First-principles data

When CdZn2S3 in I-4m2 is calculated with Stillinger-Weber (force field), the unit cell volume is 256.2 Å³ and the number of formula units Z is 2.
We ran PET-OMat-S (machine-learned potential) on rhombohedral GaFe3O6 (gallium iron oxide) in No. 146 and found that its unit cell volume (hexagonal axes, Z = 3) is 314.1 Å³ and its volume per atom is 10.47 Å³.
We ran HSE06 hybrid DFT on orthorhombic Sr2CoIrIn4 intermetallic in No. 38 and found that its unit cell volume (Z = 2) is 380.7 Å³.
We ran DFT (PBEsol) on hexagonal Sc2MoB6 (scandium molybdenum boride) in No. 191 and found that its unit cell volume (Z = 1) is 82.28 Å³ and its volume per atom is 9.142 Å³.
We ran DFT (PBEsol) on monoclinic MgIrP (magnesium iridium phosphide) in No. 14 and found that its unit cell volume (Z = 4) is 183.4 Å³.
We ran rev-vdW-DF2 on monoclinic TiMnSe4 (titanium manganese selenide) in No. 10 and found that its unit cell volume (6 atoms) is 124.2 Å³.
We ran PET-OMat-S (machine-learned potential) on monoclinic Au8CuGe2 (gold copper germanide) in No. 12 and found that its unit cell volume is 394.2 Å³, its number of atoms in the cell is 22 and its volume per atom is 17.92 Å³.
We ran r2SCAN meta-GGA on monoclinic CFe2LaSi2Y in No. 8 and found that its unit cell volume (Z = 2) is 231.6 Å³.
We ran DFT (PBEsol) on tetragonal LuO4Sb in No. 125 and found that its unit cell volume is 142.3 Å³ and its number of atoms in the cell is 12.
We ran PBE+D3(BJ) on rhombohedral Sb2Se3 and found that its unit cell volume (hexagonal axes) is 393.9 Å³ and its number of formula units Z is 3.
When monoclinic Ag2CdSeSiTe3 in No. 8 is calculated with r2SCAN+rVV10, the unit cell volume is 470.7 Å³ and the number of atoms in the cell is 16.
We ran r2SCAN meta-GGA on monoclinic ordered Mg0.5Hg0.5SnS2 in No. 10 and found that its unit cell volume is 175.9 Å³ and its number of atoms in the cell is 8.
We ran PBE+D3 on triclinic H9N3O4S2 in No. 1 and found that its unit cell volume is 185.2 Å³ and its number of formula units Z is 1.
We ran WC on HfRuRhIn in F-43m and found that its unit cell volume is 263.1 Å³ and its number of formula units Z is 4.
When monoclinic AsGdP4 in No. 11 is calculated with r2SCAN meta-GGA, the unit cell volume (Z = 2) is 257.2 Å³.
We ran r2SCAN+SOC on orthorhombic WRuIr2 intermetallic in No. 38 and found that its unit cell volume (16 atoms) is 228.4 Å³.